{"compound": "MgPSe2S", "space_group": "C2/m", "method": "r²SCAN+rVV10", "phonon entropy at 50 K [J/(mol K)]": 15.5, "phonon entropy at 100 K [J/(mol K)]": 47.5, "phonon entropy at 200 K [J/(mol K)]": 104.5, "phonon entropy at 298 K [J/(mol K)]": 146.0, "phonon entropy at 600 K [J/(mol K)]": 227.5, "phonon entropy at 1000 K [J/(mol K)]": 289.5}
{"compound": "delafossite copper scandium oxide (CuScO2)", "space_group": "R-3m, No. 166", "method": "r²SCAN, harmonic", "ω_upper/ω_lower of the lowest phonon gap (r2SCAN, 1 if none)": 1.09, "r2SCAN ZPE [meV/atom]": 62.3, "r2SCAN vibrational entropy at 298 K [J/(mol K)]": 86.8}
{"compound": "SmZn5", "space_group": "P6/mmm", "method": "r2SCAN meta-GGA", "E_above_hull [meV/atom]": 0.0, "electronic DOS g(EF) [per eV per atom]": 0.31, "γ_band [mJ/(mol K²)]": 4.38, "D_calc [g/cm3]": 7.81}
{"compound": "1T-chromium diselenide (CrSe2)", "method": "r²SCAN+rVV10", "phonon entropy at 50 K [J/(mol K)]": 13.2, "phonon entropy at 100 K [J/(mol K)]": 38.4, "phonon entropy at 200 K [J/(mol K)]": 79.5, "phonon entropy at 298 K [J/(mol K)]": 106.8, "phonon entropy at 600 K [J/(mol K)]": 157.8, "phonon entropy at 1000 K [J/(mol K)]": 195.6}
{"compound": "Ni2CuAl3", "space_group": "Cmmm", "method": "PBEsol+DMFT", "electronic specific heat coefficient [mJ/(mol K²)]": 3.744}
{"compound": "TaMoSi", "space_group": "Fmmm, No. 69", "method": "PBEsol+DMFT", "electronic specific heat coefficient [mJ/(mol K²)]": 6.774}
{"compound": "ScZr3Nb", "space_group": "P-1", "method": "r2SCAN meta-GGA", "E_above_hull [meV/atom]": 89, "cohesive energy per atom [eV atom⁻¹]": 5.43, "electronic DOS g(EF) [per eV per atom]": 0.93, "γ_band [mJ/(mol K²)]": 10.95, "D_calc [g/cm3]": 6.11}
{"compound": "CoS (cobalt(II) sulfide)", "space_group": "P63/m, No. 176", "expt.": "CoS (P63/mmc): cohesive energy = 805 kJ/mol (heats of formation); CoS (phase not stated): density = 5.45 g/cm³ (described as amorphous powder)", "method": "r2SCAN meta-GGA", "E_above_hull [meV/atom]": 129, "cohesive energy per atom [eV atom⁻¹]": 4.22, "electronic DOS g(EF) [per eV per atom]": 0.36, "γ_band [mJ/(mol K²)]": 1.68, "D_calc [g/cm3]": 4.06}
{"compound": "PdNi2Zn", "space_group": "P4/mmm, No. 123", "method": "PBEsol+DMFT", "electronic specific heat coefficient [mJ/(mol K²)]": 52.76}
{"compound": "Hf5ScMn2Ru4", "space_group": "I4/mmm, No. 139", "method": "PBEsol+DMFT", "electronic specific heat coefficient [mJ/(mol K²)]": 40.20}
{"compound": "thiospinel MnSc2S4", "method": "r2SCAN meta-GGA", "CV at 50 K [J/(mol K)]": 29.4, "CV at 100 K [J/(mol K)]": 84.7, "CV at 200 K [J/(mol K)]": 140.0, "CV at 298 K [J/(mol K)]": 157.5, "CV at 600 K [J/(mol K)]": 170.1, "CV at 1000 K [J/(mol K)]": 172.9}
{"compound": "LiBi2PtO6", "space_group": "P21/c, No. 14", "method": "r2SCAN meta-GGA", "E_above_hull [meV/atom]": 24, "cohesive energy per atom [eV atom⁻¹]": 4.09, "electronic DOS g(EF) [per eV per atom]": 0.42, "γ_band [mJ/(mol K²)]": 9.9, "D_calc [g/cm3]": 9.56, "spin-orbit-corrected formation energy per atom [eV atom⁻¹]": -1.121}
{"compound": "Fe2P3S", "space_group": "Pm, No. 6", "method": "r2SCAN meta-GGA", "E_above_hull [meV/atom]": 44, "cohesive energy per atom [eV atom⁻¹]": 4.16, "electronic DOS g(EF) [per eV per atom]": 0.18, "γ_band [mJ/(mol K²)]": 2.58, "D_calc [g/cm3]": 5.03}
{"compound": "SrPtGeSi2", "space_group": "I4mm, No. 107", "method": "r2SCAN meta-GGA", "E_above_hull [meV/atom]": 16, "cohesive energy per atom [eV atom⁻¹]": 4.81, "electronic DOS g(EF) [per eV per atom]": 0.29, "γ_band [mJ/(mol K²)]": 3.40, "D_calc [g/cm3]": 7.10, "spin-orbit-corrected formation energy per atom [eV atom⁻¹]": -0.671}
{"compound": "Sb2OSe2", "space_group": "C2/m, No. 12", "method": "r²SCAN+rVV10", "CV at 50 K [J/(mol K)]": 47.0, "CV at 100 K [J/(mol K)]": 81.0, "CV at 200 K [J/(mol K)]": 105.5, "CV at 298 K [J/(mol K)]": 114.0, "CV at 600 K [J/(mol K)]": 121.5, "CV at 1000 K [J/(mol K)]": 123.5}
{"compound": "a-SiO2-Al2O3-P2O5 (molar ratio 66.7:16.7:16.7)", "method": "r²SCAN+rVV10", "remark": "a learned potential made the glass", "vibrational entropy at room temperature [k_B per atom]": 1.72, "zero-point vibrational energy [meV/atom]": 103}
{"compound": "TiNi2Si6", "space_group": "P-3m1, No. 164", "system": "-3% (0001) biaxial strain", "method": "PBEsol+DMFT", "electronic specific heat coefficient [mJ/(mol K²)]": 9.288}
{"compound": "Ni2RhSn", "space_group": "C2/m, No. 12", "method": "r2SCAN meta-GGA", "E_above_hull [meV/atom]": 57, "cohesive energy per atom [eV atom⁻¹]": 4.69, "electronic DOS g(EF) [per eV per atom]": 0.75, "γ_band [mJ/(mol K²)]": 7.08, "D_calc [g/cm3]": 10.37, "spin-orbit-corrected formation energy per atom [eV atom⁻¹]": -0.185}
{"compound": "NiPd2Au", "space_group": "R-3m, No. 166", "method": "r2SCAN meta-GGA", "E_above_hull [meV/atom]": 41, "cohesive energy per atom [eV atom⁻¹]": 4.09, "electronic DOS g(EF) [per eV per atom]": 0.51, "γ_band [mJ/(mol K²)]": 4.80, "D_calc [g/cm3]": 13.14, "spin-orbit-corrected formation energy per atom [eV atom⁻¹]": -0.025}
{"compound": "Rh2Ga2Ge", "space_group": "P-3m1", "system": "(10-10) surface, 3.6 Å film", "method": "PBEsol+DMFT", "electronic specific heat coefficient [mJ/(mol K²)]": 9.305}
{"compound": "BaNi6Al12", "space_group": "R-3m, No. 166", "method": "r2SCAN meta-GGA", "E_above_hull [meV/atom]": 88, "cohesive energy per atom [eV atom⁻¹]": 4.32, "electronic DOS g(EF) [per eV per atom]": 0.24, "γ_band [mJ/(mol K²)]": 10.6, "D_calc [g/cm3]": 4.57}
{"compound": "Ti4Nb2In", "space_group": "C2/m, No. 12", "method": "r2SCAN meta-GGA", "E_above_hull [meV/atom]": 48, "cohesive energy per atom [eV atom⁻¹]": 4.92, "electronic DOS g(EF) [per eV per atom]": 0.95, "γ_band [mJ/(mol K²)]": 15.61, "D_calc [g/cm3]": 6.41}
{"compound": "Fe3Sn7", "space_group": "Im-3m", "method": "r2SCAN meta-GGA", "E_above_hull [meV/atom]": 228, "cohesive energy per atom [eV atom⁻¹]": 3.45, "electronic DOS g(EF) [per eV per atom]": 0.62, "γ_band [mJ/(mol K²)]": 14.7, "D_calc [g/cm3]": 7.90, "spin-orbit-corrected formation energy per atom [eV atom⁻¹]": 0.230}
{"compound": "Ba9Pt2Au4", "space_group": "P-3c1", "method": "r2SCAN meta-GGA", "E_above_hull [meV/atom]": 25, "cohesive energy per atom [eV atom⁻¹]": 3.59, "electronic DOS g(EF) [per eV per atom]": 0.60, "γ_band [mJ/(mol K²)]": 21.0, "D_calc [g/cm3]": 6.30, "spin-orbit-corrected formation energy per atom [eV atom⁻¹]": -0.667}